DFT results

Calculations on RhCo4 (#139) with PBEsol+DMFT yield a Sommerfeld parameter γ of 61.95 mJ/(mol K²).
Calculations on MnAu6Zn8 (#148) with r2SCAN yield an energy above the convex hull of 21 meV atom⁻¹, an atomization energy per atom of 2.57 eV/atom, a density of states at the Fermi energy of 0.32 per eV per atom, an unenhanced Sommerfeld coefficient γ of 11.2 mJ/(mol K²), a theoretical density of 11.23 g cm⁻³ and a formation energy E_f calculated with spin–orbit coupling (SOC) of -0.222 eV/atom.
With r2SCAN, we obtain for Zr3Fe2Si3 (#63) an energy above the convex hull of 27 meV atom⁻¹, an atomization energy per atom of 5.80 eV/atom, a density of states at the Fermi energy of 0.41 per eV per atom, an unenhanced Sommerfeld coefficient γ of 7.76 mJ/(mol K²) and a theoretical density of 6.10 g cm⁻³.
Calculations on SrRu2Si2 (#139) with PBEsol+DMFT yield a Sommerfeld parameter γ of 5.030 mJ/(mol K²).